Simulation summary

Compound & Symmetry & lab value & Theory & Result \\
\hline
orthorhombic MnYCsS3 & No. 63 & - & r2SCAN+SOC & MAE density 0.047 MJ/m³; magnetocrystalline anisotropy (MCA) 0.048 meV per magnetic atom \\
orthorhombic Mn2MoB4 & No. 71 & - & r2SCAN+SOC & MAE density 0.74 MJ/m³; magnetocrystalline anisotropy (MCA) 0.14 meV per magnetic atom; magnetocrystalline anisotropy field μ₀H_A 2.2 T; hardness parameter κ 1.15; theoretical (BH)_max 138 kJ/m³; total spin magnetisation (μ₀M_spin) 0.83 T \\
tetragonal Ir9CoCr2 & No. 123 & - & r2SCAN+SOC & MAE density -6.70 MJ/m³; magnetocrystalline anisotropy (MCA) -2.3 meV per magnetic atom \\
rhombohedral FeCoN2 & No. 160 & - & r2SCAN+SOC & MAE density 1.41 MJ/m³; magnetocrystalline anisotropy (MCA) 0.18 meV per magnetic atom \\
orthorhombic Ni2Fe3 & No. 53 & Fe0.6Ni0.4 (alloy, L1_0, P4/mmm): saturation magnetisation 1.847 T (film, partially ordered, alternate monolayer deposition); Ni0.4Fe0.6 (alloy, Fm-3m): magnetic anisotropy constant 0.001 MJ/m³ (single crystal, 298 K, nominal composition) & r2SCAN+SOC & MAE density 0.29 MJ/m³; magnetocrystalline anisotropy (MCA) 0.021 meV per magnetic atom; magnetocrystalline anisotropy field μ₀H_A 0.37 T; hardness parameter κ 0.30; theoretical (BH)_max 475 kJ/m³; total spin magnetisation (μ₀M_spin) 1.99 T \\